First-principles data

## Zr3Sn (space group Pmmn, No. 59)
r2SCAN meta-GGA results
cell volume: 179.4 Å³
number of atoms in the cell: 8